| compound | space group | theory | σ_abs/V for a small spherical nanoparticle in water at λ = 400–700 nm [μm²/μm³] | σ_abs/V for a small spherical nanoparticle in water at λ = 700–1350 nm [μm²/μm³] |
|---|---|---|---|---|
| V2W | P-3m1 | r2SCAN meta-GGA | 11 | 4.9 |
| HfZr4O | C2/c | r2SCAN meta-GGA | 13 | 4.5 |
| Au2AgGe | P4/mmm | r2SCAN meta-GGA | 15 | 3.6 |
| SrCaCu2Zn2 | P-3m1 | r2SCAN meta-GGA | 29 | 6.4 |
| Ca3Ir | Cmcm | r²SCAN+rVV10 | 26 | 7.1 |
| Rh3Pt | C2/m | r2SCAN meta-GGA | 6.7 | 1.4 |
| Sr2IrPt3Si4 | P-4m2 | r2SCAN meta-GGA | 25 | 5.2 |
| LaRhGe | P21/c | r2SCAN meta-GGA | 19 | 5.6 |
| CaPt2Al3 | C2/m | r2SCAN meta-GGA | 29 | 4.0 |
| Sc3CuZn2 | P4/mmm | r2SCAN meta-GGA | 19 | 9.7 |
| MgAgBi | R3m | r²SCAN+rVV10 | 12 | 3.4 |
| TiPd2Zn | I4/mmm | r2SCAN meta-GGA | 12 | 4.1 |
| PuRu3B2 | P6/mmm | r2SCAN meta-GGA | 14 | 4.6 |
| Pt8Zn2As | P4/mmm | r2SCAN meta-GGA | 12 | 3.2 |
| Hf4InSiC2 | P-6m2 | r2SCAN meta-GGA | 16 | 5.4 |
| Sr2Ag15Zn2 | R-3m | r2SCAN meta-GGA | 36 | 1.8 |